Task: estimate the HSE06 without dispersion (on r²SCAN+U+rVV10's structures) result for CoMnO4 (#26) (scheme: MBD-FI, parts: layers).
Answer: exfoliation energy E_exf at the HSE06 level with no vdW term -6.1 meV/Å^2